Simulation summary

| Crystal | Space group | Functional | Remark | Result |
|---|---|---|---|---|
| Ba2TiO3(TeO3) | R3 | DFT (r2SCAN) | - | cell volume (hexagonal axes) 455.7 Å³; number of atoms in the cell 30 |
| WSr2O5 | #33 | DFT (r2SCAN) | - | cell volume 440.0 Å³; number of atoms in the cell 32 |
| AgBaP | #194 | SCAN+rVV10 | - | cell volume 153.9 Å³; number of atoms in the cell 6 |
| silicon(II) chloride | #62 | HSE06+D3 | - | cell volume (12 atoms) 352.6 Å³; volume per atom 29.38 Å³ |
| rocksalt magnesia | - | DFT (r2SCAN) | - | cell volume 74.32 Å³; number of atoms in the cell 8 |
| NbSn4S6Se4 | P3m1 | r²SCAN+D3(BJ)-ATM+SOC | - | cell volume 355.9 Å³; number of formula units Z 1; volume per atom 23.73 Å³ |
| Mg11Al2O2(NH)2(CN2)9Cl2 | #164 | r²SCAN+rVV10 | - | cell volume (48 atoms) 533.8 Å³ |
| BiIn2SbS2 | #8 | rVV10 | - | cell volume (Z = 2) 365.7 Å³ |
| Ga2MnS2Se2 | #1 | DFT (r2SCAN) | - | cell volume 164.7 Å³; number of atoms in the cell 7 |
| GaIn2SbAs2 | #8 | DFT (PBEsol) | - | cell volume (12 atoms) 339.0 Å³ |
| UAsSb | #129 | DFT (PBEsol) | - | cell volume (6 atoms) 136.6 Å³ |
| Ni2ScSiB2 | #65 | DFT (r2SCAN) | - | cell volume (12 atoms) 126.1 Å³; volume per atom 10.51 Å³ |
| dicesium cadmium tetrabromide | #11 | r²SCAN+rVV10 | - | cell volume (Z = 2) 545.6 Å³ |
| Ga5P2Sb3 | #44 | PET-OMAD-S (machine-learned potential) | - | cell volume 494.6 Å³; number of formula units Z 2; volume per atom 24.73 Å³ |
| WHfN2 | #174 | MACE-MPA-0 (machine-learned potential) | - | cell volume 138.0 Å³; number of atoms in the cell 12; volume per atom 11.50 Å³ |
| W2BiTlO6 | #25 | DFT (r2SCAN) | - | cell volume 132.2 Å³; number of atoms in the cell 10; volume per atom 13.22 Å³ |
| Sr2AgGa | P4/mmm | MS2 | - | cell volume 117.5 Å³; number of atoms in the cell 4 |
| PdRhGe | #216 | DFT (r2SCAN) | - | cell volume (Z = 4) 189.6 Å³; volume per atom 15.80 Å³ |
| PtZr2Si2 | #71 | DFT (r2SCAN) | - | cell volume 169.2 Å³; number of formula units Z 2; volume per atom 16.92 Å³ |
| Pb2CdSnS4 | R3m | PET-MAD-S 1.6 (machine-learned potential) | - | cell volume (hexagonal axes, 24 atoms) 588.3 Å³ |
| Ga2S3 | R-3c | DFT (LDA) | - | cell volume (hexagonal axes) 530.9 Å³; number of atoms in the cell 30 |
| α-rubidium azide | - | DFT (PBEsol) | - | cell volume (16 atoms) 292.8 Å³; volume per atom 18.30 Å³ |
| Hf4AsSnN2 | P-6m2 | PET-OMat-S (machine-learned potential) | - | cell volume (8 atoms) 129.2 Å³; volume per atom 16.16 Å³ |
| Al3InPAs3 | #160 | GFN1-xTB (tight binding) | - | cell volume (hexagonal axes, 48 atoms) 1085 Å³ |
| RuY | #166 | PET-OMAD-S (machine-learned potential) | - | cell volume (hexagonal axes, 6 atoms) 117.0 Å³ |
| Co2Np | #227 | DFT (PBEsol) | - | cell volume (Z = 8) 305.1 Å³ |
| Al2GaIn2P5 | #8 | DFT (PBEsol) | - | cell volume 443.7 Å³; number of formula units Z 2 |
| elemental tin | #74 | GFN1-xTB (tight binding) | doubtful | cell volume 89.82 Å³; number of atoms in the cell 4 |
| SnMn3 | #194 | r²SCAN+rVV10 | doubtful | cell volume (8 atoms) 129.4 Å³ |
| Ta6V2HfC6 | #71 | DFT (r2SCAN) | - | cell volume 377.8 Å³; number of formula units Z 2 |
| RhTi4Al5 | P4/mmm | DFT (PBEsol) | - | cell volume (Z = 1) 153.5 Å³ |
| InRuCa3P4 | #9 | DFT (r2SCAN) | - | cell volume (Z = 4) 819.4 Å³; volume per atom 22.76 Å³ |